DFT (r2SCAN) run on Sr4Mg4Si3Ge [Pm] finished: mean nearest-neighbour (NN) distance of silicon for a coordination number of 9 = 3.102 angstrom, mean nearest-neighbour (NN) distance of germanium for a coordination number of 9 = 3.108 angstrom